wurtzite-stannite CZGS (Pmn2_1), (120) surface by r2SCAN+rVV10 → surface formation energy 0.50 J/m²
cubic Li6O(AsO4)Br (F-43m), (211) surface by DFT (r2SCAN) → surface formation energy 0.74 J/m²